Calculated properties

InTiNbO6 (space group P-31c, trigonal) by DFT (r2SCAN) -> mean Bader charge (In) 2.07 e, mean Bader charge (Ti) 2.34 e, mean Bader charge (Nb) 2.87 e, mean Bader charge (O) -1.21 e
Ta2CoP (space group P2_1/m, monoclinic) by DFT (r2SCAN) -> mean Bader charge (Ta) 1.24 e, mean Bader charge (Co) -1.03 e, mean Bader charge (P) -1.45 e
Pd5Pt6Au (space group Immm, orthorhombic) by DFT (r2SCAN) -> mean Bader charge (Pd) 0.15 e, mean Bader charge (Pt) -0.12 e, mean Bader charge (Au) -0.01 e
Ba6Sr2Au (space group Fm-3m, cubic) by DFT (r2SCAN) -> mean Bader charge (Ba) 0.60 e, mean Bader charge (Sr) -0.81 e, mean Bader charge (Au) -1.84 e
TlErSe2 (space group R-3m) by r2SCAN+rVV10 -> mean Bader charge (Tl) 0.58 e, mean Bader charge (Er) 1.89 e, mean Bader charge (Se) -1.23 e
AcTcO4F2 (space group P1, triclinic) by DFT (r2SCAN) -> mean Bader charge (Ac) 2.50 e, mean Bader charge (Tc) 2.63 e, mean Bader charge (O) -0.87 e, mean Bader charge (F) -0.83 e
NbHBr6 (space group P-1, triclinic) by r2SCAN+rVV10 -> mean Bader charge (Nb) 2.15 e, mean Bader charge (H) 0.28 e, mean Bader charge (Br) -0.41 e
SrAu5Sn2 (space group Immm, orthorhombic) by DFT (r2SCAN) -> mean Bader charge (Sr) 1.49 e, mean Bader charge (Au) -0.55 e, mean Bader charge (Sn) 0.63 e
ZrTi3Rh2 (space group P4mm) by DFT (r2SCAN) -> mean Bader charge (Zr) 0.60 e, mean Bader charge (Ti) 0.91 e, mean Bader charge (Rh) -1.61 e
Ba3Ag2N (space group C2/c, monoclinic) by DFT (r2SCAN) -> mean Bader charge (Ba) 1.22 e, mean Bader charge (Ag) -0.94 e, mean Bader charge (N) -1.77 e
RhO(PO4) (space group C2/c, monoclinic) by DFT (r2SCAN) -> mean Bader charge (Rh) 1.94 e, mean Bader charge (P) 3.87 e, mean Bader charge (O) -1.16 e
Rb4Pb9 (space group P21/m) by DFT (r2SCAN) -> mean Bader charge (Rb) 0.75 e, mean Bader charge (Pb) -0.33 e